Calculated properties

We ran r²SCAN on the Hf-Cu compound Hf₃Cu₂ (I4/mmm) and found that its resistivity times mean free path along worst axis is 34.1 ×10⁻¹⁶ Ω m².
We ran r²SCAN on the Hf_Si–V_N complex in β-Si₃N₄ and found that its metastable transition level above valence band (+3/+2) is -0.28 eV and its metastable transition level above valence band (+2/+1) is -0.45 eV.
We ran r2SCAN with HSE06 band edges on AgRu on an amorphous ZrO₂ substrate (remark: a learned potential made the glass; doubtful) and found that its hole barrier is 3.946 eV.
When KLaSe2 (R-3m) is calculated with WC, the hole mass (harmonic mean over directions) is 0.608 m_e.
When the strontium cadmium oxide SrCd₂O₃ (Cmcm) is calculated with r²SCAN, the shear modulus is 24 GPa and the Young's modulus is 67 GPa.
We ran r²SCAN on perrierite-type Sr₄Ti₅Si₄O₂₂ (C2/m) (at a temperature of 600 K) and found that its lattice thermal conductivity within one 100 nm grain (a) is 1.9 W/(m K), its lattice thermal conductivity within one 100 nm grain (b) is 3.1 W/(m K) and its lattice thermal conductivity within one 100 nm grain (c) is 1.9 W/(m K).
When the point defect Si_B in calcium magnesium boride CaMgB₁₄ (Imma) (8h site at (0, 0.14, 0.38)) is calculated with HSE, the transition level above valence band (+1/0) is 1.74 eV and the transition level below conduction band (+1/0) is 0.03 eV.
When the titanium selenide Ti₃Se (P4₂/n) is calculated with r²SCAN, the volume is 16.2 Å³ per atom.
When the Mn-Ir-Al compound MnIr₂Al₃ (P4/mmm) is calculated with AM05, the volume is 13.0 Å³ per atom.
When the yttrium platinum boride Y₂Pt₆B (Fm-3m) is calculated with HSE, the volume is 16.2 Å³ per atom.
When SrRhGa5 (P4/mmm) is calculated with r²SCAN, the shear modulus is 46.5 GPa, the Young's modulus is 114 GPa, the Poisson ratio is 0.23, the density is 6.57 g/cm³, the hydrostatic bulk modulus is 69.2 GPa and the universal anisotropy index is 0.14.
We ran GGA-PBEsol on the rubidium chromium fluoride Rb₂CrF₄ (I4/mmm) and found that its energy of formation is -2.52 eV per atom.
When Li15Pd4 (I-43d) is calculated with r²SCAN, the interband ε2 (0.5 eV) is 98, the interband ε2 (0.75 eV) is 53, the interband ε2 (1 eV) is 31, the interband ε2 (1.25 eV) is 21, the interband ε2 (1.5 eV) is 12 and the interband ε2 (2 eV) is 5.6.
When ordered MoTe₀.₅Se₁.₅ (P-6m2) is calculated with r2SCAN and r2SCAN+rVV10, the highest polar longitudinal frequency is 349 cm-1.
We ran HSE on ordered Mg₀.₇₅Hg₀.₂₅S (P-43m) and found that its computed least direct gap is 2.98 eV.
When the strontium gold antimonide SrAuSb (P-6m2) is calculated with r2SCAN+rVV10, the plasma frequency is 2.23 eV, the rms Fermi velocity is 4.85 ×10⁵ m/s, the resistivity times mean free path is 58.4 ×10⁻¹⁶ Ω m², the lowest plasma frequency is 1.65 eV, the highest plasma frequency is 2.47 eV and the resistivity times mean free path along best axis is 55.6 ×10⁻¹⁶ Ω m².
We ran r2SCAN with HSE06 band edges on the point defect Co_Ge in diamond-cubic Ge (in the growth environment that most promotes this defect) (remark: further charges may be stable) and found that its formation energy with Fermi level in mid gap is 1.47 eV.
When the magnesium tantalum nitride Mg₂TaN₃ (Cmc2₁) (temperature: 300, mass of: Ta, mass: 24.3) is calculated with Boltzmann equation in r2SCAN, with Ta's mass set to 24.3, the mean lattice thermal conductivity at 300 K by the Boltzmann equation in r2SCAN, with one element's mass changed is 49.33 W/(m K), the lattice thermal conductivity in its best direction at 300 K by the Boltzmann equation in r2SCAN, with one element's mass changed is 56.91 W/(m K), the lattice thermal conductivity in its worst direction at 300 K by the Boltzmann equation in r2SCAN, with one element's mass changed is 43.44 W/(m K), the ratio of the best direction's lattice thermal conductivity to the worst's at 300 K by the Boltzmann equation in r2SCAN, with one element's mass changed is 1.31, the mean lattice thermal conductivity with one isotope of each element at 300 K by the Boltzmann equation in r2SCAN, with one element's mass changed is 52.63 W/(m K) and the mean width of the phonons, as a share of their frequency, at 300 K by the Boltzmann equation in r2SCAN, with one element's mass changed is 0.55 %.
We ran r²SCAN on CaCo2SiSn (I4mm) and found that its lowest optical phonon at the zone centre (negative if imaginary) is 147.5 cm⁻¹.
When hole carriers in antimonselite (Sb₂Se₃) is calculated with PBEsol on HSE06 bands+SOC, the drift mobility at 300 K is 15 cm²/(V s), the weighted mobility at 300 K is 62 cm²/(V s), the diffusion coefficient at 300 K is 0.39 cm²/s, the momentum relaxation time at 300 K is 7.9 fs, the acoustic branches share of resistance to nearest 5 percent is 5 and the conductivity mass at 300 K is 0.93 m_e.
When the point defect Hᵢ in HfAs₈O₁₈ (C2/c) is calculated with r2SCAN with HSE06 band edges, the transition level above valence band (+1/-1) is 2.90 eV and the transition level below conduction band (+1/-1) is 2.24 eV.
When O vacancy in CaV2O6 (C2/m) (site 4i at 0.09 0 0.73) is calculated with r2SCAN with HSE06 band edges (remark: further charges may be stable), the transition level above valence band (+2/+1) is 2.24 eV and the transition level below conduction band (+2/+1) is 2.26 eV.
We ran r²SCAN on the Ba-Au-In compound Ba₃Au₂In₄ (C2/m) and found that its unscreened plasma energy of free electrons is 2.67 eV, its least unscreened plasma energy over polarisations is 2.02 eV, its lowest plasmon is 10.11 eV, its plasmonic quality −ε1/ε2 at 633 nm is 0.13, its sunlight absorbed by an opaque piece is 45 % and its daylight through a 10 nm film is 29 %.
When Pb5Ge3O11 (P3) is calculated with PBE0, the bulk modulus is 32 GPa. Experiment gives Pb5Ge3O11 (P3) a bulk modulus of 39.44 GPa (trigonal, single crystal, 298 K, Hill average of single-crystal constants, adiabatic, resonance).
We ran GGA-PBEsol on ordered Ag₃Ta₀.₅Nb₀.₅S₄ (P-4m2) and found that its hole mass (harmonic mean over directions) is 0.711 m_e.
We ran WC on the lanthanum aluminum lead germanide La₂Al₂Pb₃Ge (P3m1) (+0.8% strain applied along the [11-20] axis) and found that its density of states within about 0.2 eV of the Fermi level is 0.539 states/eV per atom.
When the Ca-La-Ag compound CaLa₄Ag₅ (P4/mmm) is calculated with r²SCAN, the shear modulus is 18.8 GPa, the Young's modulus is 50.2 GPa, the Poisson ratio is 0.33, the density is 6.90 g/cm³, the hydrostatic bulk modulus is 49.7 GPa and the universal anisotropy index is 0.26.
When MgInGaTe₂Se₂ (P1) is calculated with r2SCAN+rVV10, the shear modulus is 17 GPa and the Young's modulus is 44 GPa.
We ran r2SCAN+rVV10 on C₄H₄N₆O₇ (P-1) and found that its electrons per atom (filled shells, C 2p) is 2.4, its band centre from the valence band top (filled shells, C 2p) is -4.60 eV, its electrons per atom (filled shells, H 1s) is 0.6, its band centre from the valence band top (filled shells, H 1s) is -4.54 eV, its electrons per atom (filled shells, O 2p) is 4.3 and its band centre from the valence band top (filled shells, O 2p) is -3.45 eV.
We ran r2SCAN+U on the potassium sodium iron oxide K₂Na₄Fe₂O₅ (P4₂/mnm) and found that its energy above hull is 17 meV/atom and its density is 2.86 g/cm³.
We ran r2SCAN+U shifted to the HSE06 gap on the indium tungsten oxide InWO₄ (P2₁/c) and found that its refractive index at long wavelengths is 2.46, its electronic permittivity is 6.05, its refractive index at 589 nm is 2.31, its birefringence at long wavelengths is 0.152, its birefringence at 589 nm is 0.493 and its onset of direct absorption at 1 per μm is 1.23 eV.
We ran PBEsol+DMFT on the niobium manganese telluride NbMn₂Te₆ (C2/m) ((010)-plane biaxial strain: +1.6%) and found that its computed band gap is 0.00 eV.